According to DFT (r2SCAN), monoclinic K2FeNp3O12 (C2/m) has a net magnetization of 0.39 Bohr magnetons per atom.

At the DFT (r2SCAN) level, Gd2Cu2GeSn (P-6m2) shows a net magnetization of 2.37 Bohr magnetons per atom.

At the r2SCAN+rVV10 level, triclinic RuMo2Te4 (P-1) shows a net magnetization of 0.00 Bohr magnetons per atom.

According to r2SCAN+rVV10, orthorhombic BaCeAgSe2S (Cmcm) has a net magnetization of 0.00 Bohr magnetons per atom.

At the r2SCAN+U level, tetragonal tungsten dioxide (WO2) (P42/mnm) shows a net magnetization of 0.67 Bohr magnetons per atom.

According to r2SCAN+U+rVV10, monoclinic Na2TlCrCl8 (P2/m) has a net magnetization of 0.25 Bohr magnetons per atom.

At the r2SCAN+rVV10 level, FeAuTe2 (I-42d) (remark: the magnetic order is undecided) shows a net magnetization of 0.00 Bohr magnetons per atom.

At the DFT (r2SCAN) level, trigonal Sc3SiTe2 (P-3m1) shows a net magnetization of 0.00 Bohr magnetons per atom.

According to r2SCAN+rVV10, hexagonal TiH6C2P2O6 (P63) has a net magnetization of 0.00 Bohr magnetons per atom.

According to TASK, trigonal manganese selenide (MnSe) (P-3m1) (remark: not the ground state) has a net magnetization of 2.31 Bohr magnetons per atom.

According to DFT (r2SCAN), InAl2CrSe6 (C2/c) has a net magnetization of 0.00 Bohr magnetons per atom.

According to r2SCAN+rVV10, C4H16Cl2N8NiS4 (I4) has a net magnetization of 0.00 Bohr magnetons per atom.